{"formula": "I (at about 50 C, 323 K)", "source": "lab-measured", "heat capacity [k_B per atom]": 3.45}